Calculated properties

Calculations on RuNiGeSi (Pmn2_1, #31) with r²SCAN yield a conventional cell volume of 107.3 Å³, a number of formula units Z of 2 and a volume per atom of 13.41 Å³.
Calculations on TiPd12Ag3 (P4/mmm, #123) with r²SCAN yield a cell volume (Z = 1) of 244.5 Å³ and a volume per atom of 15.28 Å³.
Calculations on W2AuPd3 (Pmm2) with r²SCAN+D3(BJ)+SOC yield a unit cell volume (Z = 1) of 89.97 Å³.
Calculations on PdIn (P-3m1, #164) with GGA-PBE yield a unit cell volume (4 atoms) of 80.33 Å³.
With PW91, we obtain for RhCo (R-3m) a unit cell volume (hexagonal axes) of 76.78 Å³ and a number of formula units Z of 3.
Calculations on Mg4TeSe2S (P-4m2) with r²SCAN yield a volume of the unit cell (8 atoms) of 216.0 Å³.
Calculations on Ti3VC3N (R3m, #160) with SG4 yield a unit cell volume (hexagonal axes) of 226.1 Å³, a number of atoms in the cell of 24 and a volume per atom of 9.421 Å³.
Calculations on Ca2LaPt2PdPb3 (Amm2, #38) with PET-OMat-S (machine-learned potential) yield a unit cell volume of 440.3 Å³ and a number of atoms in the cell of 18.
Calculations on KO4I (I4_1/a, #88) with GGA-PBE yield a unit-cell volume (Z = 4) of 453.0 Å³ and a volume per atom of 18.87 Å³.
Calculations on Ga3SiCP2N (Pm, #6) with MS-B86bl yield a conventional cell volume of 121.4 Å³ and a number of formula units Z of 1.
With LDA, we obtain for SiGe (P6_3/mmc, #194) a unit-cell volume of 68.92 Å³ and a number of formula units Z of 2.
With r²SCAN+U, we obtain for ZnMo8O10 (Cc, #9) a unit cell volume (Z = 4) of 965.2 Å³.